Calculated properties

Within r²SCAN+rVV10, K2CdSn4 (Imm2, No. 44) is found to have a static εr of 14. Within r²SCAN, Hg2Ta2O7 (Fd-3m) is found to have a static εr of 120. K2ClBr (P4/mmm, No. 123) was studied in PBE, where its static εr equals 6. corundum-type In2O3 (R-3c) (+1.5% shear strain between [1-100] and [0001]) was studied in r²SCAN, where its static εr equals 12. Al2PAs (P-4m2, No. 115) ([100]–[001] shear strain: +3%) was studied in PBE, where its static εr equals 11. Within r²SCAN+rVV10, rubidium tetrafluoroaluminate (P4/mmm, No. 123) is found to have a static εr of 6. Within PBEsol, InGaAl4As6 (C222, No. 21) (remark: doubtful) is found to have a static εr of 13. Within PBEsol, Na2PdC2 (P-3m1, No. 164) (+1.2% isotropic strain within the (0001) plane) (remark: doubtful) is found to have a static εr of 13. InGa3N4 (Pm, No. 6) (+2% uniaxial deformation along [010], cell otherwise fixed) was studied in PBE (remark: doubtful), where its static εr equals 14. lithium metaarsenite (Iba2, No. 45) was studied in r²SCAN, where its static εr equals 6. CdMgSSe (P3m1, No. 156) (-0.75% isotropic strain within the (0001) plane) was studied in PBE, where its static εr equals 8. La3InO6 (Cmc21) was studied in r²SCAN, where its static εr equals 18.